DFT results

- HfSn2Se6 in C2/m, 2D slab, 1 layer: PET-OMAD-S+D3(BJ) (machine-learned potential) cleaving energy 0.58 J m⁻²